DFT results

Task: estimate the r²SCAN result for BiO16Sc3Ti5 (C2/m).
Answer: density 4.35 g/cm3, energy above the lowest-energy combination of other phases 44 meV per atom and cohesive energy 6.58 eV per atom

Q: What does r2SCAN, from the elastic constants give for C2Sc2Ta (P-3m1)?
A: The compressional wave speed in the polycrystal is 6.15 km s⁻¹, the polycrystalline transverse sound velocity is 3.60 km s⁻¹ and the elastic Debye temperature is 473 K.

Q: What does r2SCAN+rVV10 give for VO3 (C2/m)?
A: The closest O–O contact distance is 1.20 Å and the NN V–O separation is 1.56 Å.

Task: estimate the r²SCAN result for BiK2O8PW (Ibca).
Answer: magnitude of e²qQ/h at the Bi site 46.3 MHz, highest zero-field quadrupole resonance frequency of the Bi nuclei 7.72 MHz, EFG tensor eigenvalue Vzz for W 7.16 ×10²¹ V/m², W-site field-gradient asymmetry parameter 0.81, EFG tensor eigenvalue Vzz for P 1.66 ×10²¹ V/m² and P-site field-gradient asymmetry parameter 0.05